Simulation summary

compound & symmetry & method & result \\
\hline
TiNiPt$_3$ & C2/m & r²SCAN & unit-cell volume 286.4 Å³; number of formula units Z 4 \\
CdZnSSe & Pmm2 & Stillinger-Weber (force field) & unit-cell volume 94.99 Å³; number of formula units Z 1 \\
PdCrO2 & C2/m & PBEsol & unit-cell volume 86.35 Å³; number of formula units Z 2; volume per atom 10.79 Å³ \\
Hf$_2$TiVO$_8$ & Cm & PBEsol & unit-cell volume 313.4 Å³; number of atoms in the cell 24 \\
1T-NbTe2 & P-3m1 & r2SCAN+rVV10 & unit-cell volume 81.44 Å³; number of formula units Z 1 \\
VMnSi & P$\bar{6}$2m & r²SCAN & unit-cell volume (Z = 3) 114.8 Å³; volume per atom 12.75 Å³ \\
K$_2$PtS$_2$ & Cmc2$_1$ & PBEsol & unit-cell volume (20 atoms) 486.8 Å³ \\
Ba$_2$Rh$_2$Ge & C2/c & r²SCAN & unit-cell volume 502.0 Å³; number of formula units Z 4; volume per atom 25.10 Å³ \\
KYGeCl$_6$ & P$\bar{3}$1c & r2SCAN+rVV10 & unit-cell volume (18 atoms) 535.5 Å³ \\
Nb$_2$Mo & Fmmm & PET-OMAD-S (machine-learned potential) & unit-cell volume (12 atoms) 200.8 Å³ \\
Sc$_5$Co$_4$Ga & P4/mmm & vdW-DF2 & unit-cell volume 168.6 Å³; number of atoms in the cell 10 \\
Fe$_6$Co$_2$PdNi & P4mm & HSE06 & unit-cell volume 124.4 Å³; number of formula units Z 1 \\